formula & symmetry & system & method & remark & result \\
\hline
Ti$_5$Fe$_6$Al & Immm, #71 & - & r²SCAN & - & bulk modulus B$_0$ 207 GPa \\
SrZrNi$_{10}$ & Pmmm, #47 & - & r²SCAN + spin-orbit coupling & - & magnetic polarization J (spin only) 0.27 T \\
Ag$_3$Te & I4/mmm, #139 & - & r²SCAN & - & calculated bandgap energy 0.0 eV \\
Cd4Te3Se & R3m & Cd vacancy, site 3a at 0 0 0.49 & HSE & - & (0/2+) level's depth below the conduction band minimum 1.12 eV \\
Sr$_2$NiO$_4$ & Fd-3m, #227 & - & r²SCAN & - & Curie point temperature 105 K; T$_{MFA}$ 166 K; asymptotic Curie temperature 166 K; magnon band width 41 meV \\
CdGeIn4O8 & R3m & - & SevenNet-l3i5 (machine-learned potential) & - & lowest optical phonon frequency at Γ (imaginary shown as negative) 76.18 cm⁻¹ \\
TaTe$_4$I & P-1, #2 & - & r²SCAN+rVV10 & - & C44 8.8 GPa; C55 14.6 GPa; C66 13.2 GPa; C14 0.1 GPa; C15 -0.5 GPa; C16 0.7 GPa \\
TeOF2 & P21 & interstitial F & r²SCAN+rVV10 with HSE06 band edges & - & (−/+) level relative to the valence band maximum 2.19 eV; (−/+) level's depth below the conduction band minimum 3.50 eV \\
BaCa3Mg4Bi4H4 & I4mm & - & PET-OMAD-S (machine-learned potential) & - & atomic volume 22 Å³ per atom \\
La$_2$NpS$_5$ & Pnma, #62 & - & r²SCAN & - & 3p orbital population per S atom (occupied states) 4.6; occupied S 3p band center relative to the valence band maximum -2.16 eV \\
TaW2Mo & Imm2 & - & EAM (force field) & without LO-TO splitting & highest phonon wavenumber at q = 0 (without LO–TO splitting) 237 cm⁻¹ \\
CeNi & Cmcm, #63 & - & r²SCAN & metallic, and in good metals electrons carry most of the heat & Pugh ratio (K/G) 3.85; longitudinal elastic wave velocity (v$_l$) 3.03 km s⁻¹; S-wave velocity V$_S$ 1.33 km s⁻¹; average speed of sound 1.50 km s⁻¹; characteristic Debye temperature Θ 164 K; amorphous limit of the lattice thermal conductivity 0.42 W/(m K) \\